monoclinic Ba3Sc2ZrS7O2 in C2/m by MACE-MPA-0 (machine-learned potential) → volume of the conventional unit cell (Z = 2) 689.5 Å³
orthorhombic ordered MoGe0.5Si1.5 in Aem2 by PET-OMAD-S (machine-learned potential) → volume of the conventional unit cell 327.7 Å³, number of atoms in the cell 24
Ti2Ru3BiAs in Cm by HSE06 → unit cell volume 226.3 Å³, number of atoms in the cell 14
cubic CoGe in Pm-3m by LDA → volume of the unit cell (2 atoms) 23.10 Å³
hexagonal AgCu2Sn in P-6m2 by GGA-PBEsol → cell volume (4 atoms) 64.84 Å³
hexagonal Ti2Sn in P6_3/mmc by r2SCAN+rVV10 → unit cell volume (Z = 2) 107.9 Å³, volume per atom 17.98 Å³
orthorhombic Ag2ZnSiS2Te2 in Fmm2 by r²SCAN → unit-cell volume 806.3 Å³, number of atoms in the cell 32
monoclinic SnGe2 in Cm by PBE+D3(BJ) → volume of the unit cell 653.1 Å³, number of atoms in the cell 24
monoclinic ordered ZnS0.5Se0.5 in Pm by Stillinger-Weber (force field) → volume of the conventional unit cell 342.7 Å³, number of atoms in the cell 16
hexagonal TiCuIn in P6_3/mmc by SevenNet-l3i5 (machine-learned potential) → cell volume (6 atoms) 100.9 Å³
monoclinic RuSbS in P2_1/c by HSE06 → cell volume (Z = 4) 217.0 Å³
trigonal Rb2ZrF6 in P-3m1 by r²SCAN → conventional cell volume (Z = 1) 155.0 Å³, volume per atom 17.22 Å³